B3LYP run on Mg7Hg8CdO16 [C2/m] finished: net magnetic moment per formula unit = 0.00 μB
DFT-PBEsol run on NaCrMoS4 [P2/m] (remark: doubtful; another spin order may be lower) finished: net magnetic moment per formula unit = 1.56 μB
r2SCAN+U+rVV10 run on manganese(II) hydrogen carbonate [Pbca] finished: net magnetic moment per formula unit = 0.00 μB
optB86b-vdW run on zirconium(I) chloride [R-3m] finished: net magnetic moment per formula unit = 0.00 μB
PW91 run on Co2Ir [I4/mmm] finished: net magnetic moment per formula unit = 0.00 μB
DFT (LDA) run on BaFe2TiO6 [R3] finished: net magnetic moment per formula unit = 0.00 μB
BEEF-vdW run on ZrNb2Mn3 [I4/mmm] finished: net magnetic moment per formula unit = 0.19 μB
hybrid DFT (HSE06) run on SrHfTa2O8 [P2/c] finished: net magnetic moment per formula unit = 0.00 μB
r2SCAN+U run on MnNbF6 [P-1] finished: net magnetic moment per formula unit = 0.00 μB
r2SCAN+rVV10 run on In5Te3 [Cmcm] finished: net magnetic moment per formula unit = 0.00 μB
DFT (r2SCAN) run on trinickel disulphide [R-3c] finished: net magnetic moment per formula unit = 0.00 μB
r2SCANh run on Sr2Ga6O9S2 [R32] finished: net magnetic moment per formula unit = 0.00 μB
r2SCAN+rVV10 run on La4BiTe7 [P-42m] finished: net magnetic moment per formula unit = 0.00 μB
r2SCAN+rVV10 run on ZrPd2 [P6_222] finished: net magnetic moment per formula unit = 0.00 μB
DFT (r2SCAN) run on SrCuGe [P-6m2] finished: net magnetic moment per formula unit = 0.00 μB
r2SCAN+rVV10 run on Li3Al3Sb2Te2Br2 [P-4m2] finished: net magnetic moment per formula unit = 0.00 μB
PW91 run on Hf2CoPt3Si4 [C222] (remark: doubtful: the smearing may have much effect on the result; another spin order may be lower) finished: net magnetic moment per formula unit = 0.74 μB
DFT (r2SCAN) run on NbSbO4 [Cc] finished: net magnetic moment per formula unit = 0.00 μB
hybrid DFT (HSE06) run on InPO4 [I41/amd] finished: net magnetic moment per formula unit = 0.00 μB
DFT-PBEsol run on K2RuBr6 [C2/m] (remark: other calculations of this phase find no net moment) finished: net magnetic moment per formula unit = 2.00 μB
r2SCAN+rVV10 run on AgZnGaTe3 [P-4] finished: net magnetic moment per formula unit = 0.00 μB
DFT (r2SCAN) run on Rb2CaZnH6 [Fm-3m] finished: net magnetic moment per formula unit = 0.00 μB
hybrid DFT (HSE06) run on Pb2MgIrO6 [C2/m] (remark: the magnetic order is undecided) finished: net magnetic moment per formula unit = 0.00 μB
DFT (r2SCAN) run on Mn3CrAl2B4 [Cm] (remark: another spin order may be lower) finished: net magnetic moment per formula unit = 1.02 μB
DFT (r2SCAN) run on LuPt2Si2 [P4/nmm] finished: net magnetic moment per formula unit = 0.00 μB
DFT (r2SCAN) run on Co3SiAl2 [P4/mmm] finished: net magnetic moment per formula unit = 1.46 μB
DFT (r2SCAN) run on BaSiAs2 [I-4m2] finished: net magnetic moment per formula unit = 0.00 μB
DFT (r2SCAN) run on Ti2CuAl5 [P4/mmm] finished: net magnetic moment per formula unit = 0.00 μB
r2SCAN+rVV10 run on ZnSnWSe5 [P-1] finished: net magnetic moment per formula unit = 0.00 μB
r2SCAN+D4 run on β-hafnium nitride bromide finished: net magnetic moment per formula unit = 0.00 μB
DFT (r2SCAN) run on Ba2YCu [Cmcm] finished: net magnetic moment per formula unit = 0.00 μB
r2SCAN+U run on CuFeGa4O8 [P-1] finished: net magnetic moment per formula unit = 0.00 μB